{"formula": "ScAlH6", "sg": "R-3", "xc": "r2SCAN", "magnetic moment [μB per atom]": 0.00}
{"formula": "Na3Zn2SbO6", "sg": "C2/m", "xc": "r2SCAN", "magnetic moment [μB per atom]": 0.00}
{"formula": "tetragonal YLiO2", "xc": "r2SCAN", "magnetic moment [μB per atom]": 0.00}
{"formula": "Y2CI2", "sg": "R-3m", "xc": "r2SCAN+rVV10", "magnetic moment [μB per atom]": 0.00}
{"formula": "Cs3RbAgI3", "sg": "R-3m", "xc": "r2SCAN+rVV10", "magnetic moment [μB per atom]": 0.00}
{"formula": "ZrY4Ge3", "sg": "P-31m", "xc": "PBE", "magnetic moment [μB per atom]": 0.00}
{"formula": "1T-tantalum carbosulfide", "sg": "P-3m1", "xc": "r2SCAN", "magnetic moment [μB per atom]": 0.00}
{"formula": "Rh2MnAl", "sg": "Fm-3m", "xc": "PBE", "magnetic moment [μB per atom]": 0.00}
{"formula": "Rh2SrB2", "sg": "Fddd", "xc": "PBE", "magnetic moment [μB per atom]": 0.00}
{"formula": "SnBaNa2Te4", "sg": "I-42m", "xc": "HSEsol", "magnetic moment [μB per atom]": 0.00}
{"formula": "Y4NaSe5", "sg": "R-3m", "xc": "r2SCAN+rVV10", "magnetic moment [μB per atom]": 0.00}
{"formula": "tin hypothiodiphosphate (Sn2P2S6)", "sg": "P-31c", "xc": "r2SCAN+rVV10", "magnetic moment [μB per atom]": 0.00}